Simulation summary

According to LDA, KTiSSe [Pmm2] (remark: another spin order may be lower) has a net magnetisation per formula unit of 0.87 μ_B.
At the r²SCAN+U level, monoclinic YCoB2O6 [#13] shows a net magnetisation per formula unit of 0.00 μ_B.
According to r²SCAN+U, triclinic Fe3Li5Sb2O10 [#1] (remark: the magnetic order is undecided) has a magnetic moment of 4.0 μB per formula unit.
According to RPBE, Fe3Ag2Co3Ga2 [P4mm] (remark: another spin order may be lower) has a total magnetic moment of 12.88 μB/formula unit.
According to HSEsol, trigonal SnKP [#156] has a magnetic moment of 0.00 μB/formula unit.
At the HSE06+D3 level, monoclinic Cs5O2F5 [#12] shows a magnetic moment of 2.00 μB/formula unit.
According to HSE06, RaAc2S4 [Pnma] has a total magnetic moment of 0.00 μB/formula unit.
At the r2SCAN level, tetragonal CuNiCo4Fe2 [#139] shows a total magnetic moment of 13.79 μB/formula unit.
At the r2SCAN level, monoclinic Ti2O3(OH)2·2H2O [#12] shows a total magnetic moment of 0.00 μB/formula unit.
According to PBE, trigonal IrOs7B2 [#156] has a net magnetic moment of 0.00 μB per formula unit.
At the r2SCAN level, orthorhombic W3Hf [#71] shows a net magnetisation per formula unit of 0.00 μ_B.
According to PBE, orthorhombic LaBC3 [#55] has a total magnetization of 0.00 μB per formula unit.
According to r2SCAN, hexagonal RuRe2N [#187] has a net moment per formula unit of 0.00 μB.
According to PBE, cubic IrAgCs2Cl6 [#225] has a total spin moment of 0.00 μB per formula unit.
According to r²SCAN+rVV10, Na3ScF6 [R-3] has a magnetic moment per formula unit of 0.00 μB.
According to r²SCAN+rVV10, trigonal Ti2ZrPt3S12 [#162] has a magnetic moment of 0.00 μB per formula unit.